Simulation summary

Ba2Si (Pnma), n-type conduction / HSE06+SOC / maximum power factor per unit relaxation time (PF/τ) at 300 K 2.3 ×10¹⁰ W/(m K² s)
Ba2CuSi2O7 (C2/c) / r2SCAN / barium 5p occupation number per atom 5.9 / DOS-weighted average of E − E_VBM over occupied Ba 5p states -11.03 eV / copper 3d occupation number per atom 9.2 / DOS-weighted average of E − E_VBM over occupied Cu 3d states -1.65 eV / silicon 3p occupation number per atom 0.9 / DOS-weighted average of E − E_VBM over occupied Si 3p states -4.50 eV